Calculated properties

[PBEsol+DMFT] orthorhombic CaVO3 (Pnma), (100) surface, 5.3 Å film: electronic specific-heat coefficient γ = 6.480 mJ/(mol K²)
[r²SCAN+rVV10] RbCuAuSe2 (Cmme): formation energy relative to the convex hull = 58 meV per atom, cohesive energy E_c = 3.38 eV/atom, N(E_F) = 0.63 per eV per atom, band value of the electronic specific heat coefficient = 7.40 mJ/(mol K²), density = 6.57 g/cm3, formation energy per atom including spin-orbit coupling = -0.539 eV/atom
[PBEsol+DMFT at 600 K with a fixed double counting] ZrVP (P6̄2m), double counting: fixed, bands: pbesol, kelvin: 600: proportion of states on the magnetic ions at the poorer edge of the DMFT band gap, defined as 0 if the gap is absent or set by a broad band = 0.00 %, electronic heat capacity coefficient by DMFT = 16.8 mJ/(mol K²)
[DFT-PBEsol] RbLuSe2 (R-3m): third-law entropy at 298.15 K = 170.80 J/(mol K)
[DFT (r2SCAN)] Cu₃Se₂S (Cc): formation energy relative to the convex hull = 19 meV per atom, cohesive energy E_c = 3.50 eV/atom, N(E_F) = 0.81 per eV per atom, band value of the electronic specific heat coefficient = 11.52 mJ/(mol K²), density = 5.51 g/cm3
[DFT (r2SCAN)] Y₂Ni₄IrGe₃ (P4̄m2): formation energy relative to the convex hull = 79 meV per atom, cohesive energy E_c = 5.17 eV/atom, N(E_F) = 0.80 per eV per atom, band value of the electronic specific heat coefficient = 18.7 mJ/(mol K²), density = 8.67 g/cm3, formation energy per atom including spin-orbit coupling = -0.612 eV/atom
[r²SCAN+rVV10] Sb₂As (C2/m): formation energy relative to the convex hull = 80 meV per atom, cohesive energy E_c = 2.81 eV/atom, N(E_F) = 0.41 per eV per atom, band value of the electronic specific heat coefficient = 2.88 mJ/(mol K²), density = 6.67 g/cm3, formation energy per atom including spin-orbit coupling = 0.075 eV/atom
[DFT (r2SCAN)] Mn₂Pu₅S₁₂ (C2/m): formation energy relative to the convex hull = 18 meV per atom, cohesive energy E_c = 4.73 eV/atom, N(E_F) = 0.52 per eV per atom, band value of the electronic specific heat coefficient = 23.4 mJ/(mol K²), density = 6.55 g/cm3, formation energy per atom including spin-orbit coupling = -1.664 eV/atom
[PBEsol+DMFT] HfVMo₂N₄ (P3m1), under biaxial strain of +1% in the (0001) plane: electronic specific-heat coefficient γ = 16.896 mJ/(mol K²)
[r²SCAN+U] Mg2InWO6 (P1): phonon entropy at 50 K = 8 J/(mol K), phonon entropy at 100 K = 37 J/(mol K), phonon entropy at 200 K = 110 J/(mol K), phonon entropy at 298 K = 177 J/(mol K), phonon entropy at 600 K = 326 J/(mol K), phonon entropy at 1000 K = 447 J/(mol K)
[DFT (r2SCAN)] cobalt disulphide (CoS₂) (C2/m): formation energy relative to the convex hull = 50 meV per atom, cohesive energy E_c = 3.96 eV/atom, N(E_F) = 0.20 per eV per atom, band value of the electronic specific heat coefficient = 1.41 mJ/(mol K²), density = 4.77 g/cm3 [observed: CoS2 (pyrite type, Pa-3): density 4.811 g/cm³ (X-ray density); CoS2 (pyrite, Pa-3): Sommerfeld coefficient 21 mJ/(mol K²) (single crystal)]
[DFT (r2SCAN)] AcSnH (Cmcm): formation energy relative to the convex hull = 0.0 meV per atom, cohesive energy E_c = 3.84 eV/atom, N(E_F) = 0.21 per eV per atom, band value of the electronic specific heat coefficient = 1.47 mJ/(mol K²), density = 8.17 g/cm3, formation energy per atom including spin-orbit coupling = -0.796 eV/atom